Computed values

We ran DFT (r2SCAN) on the Cr-Pd-Ga compound Cr5PdGa6 (Immm) and found that its largest local moment is 3.42 μ_B, its net magnetization is 0.28 T, its magnitude of the spin polarisation of the Fermi-level density of states is 13 % and its min(E_non-FM) − EFM is -213 meV per magnetic atom. When Ag2IrWO6 (P-1) is calculated with DFT (r2SCAN) (remark: the magnetic order is undecided), the largest local moment is 0.16 μ_B, the net magnetization is 0.02 T, the magnitude of the spin polarisation of the Fermi-level density of states is 25 % and the min(E_non-FM) − EFM is -3 meV per magnetic atom. When Sr10Ce2Cu3O6N6 (C2/m) is calculated with DFT (r2SCAN) (remark: the magnetic order is undecided), the largest local moment is 0.44 μ_B, the net magnetization is 0.02 T, the magnitude of the spin polarisation of the Fermi-level density of states is 96 % and the min(E_non-FM) − EFM is 0.0 meV per magnetic atom. When NiFe2SiO6 (P-1) is calculated with r²SCAN+U, the largest local moment is 3.89 μ_B and the min(E_non-FM) − EFM is -128 meV per magnetic atom.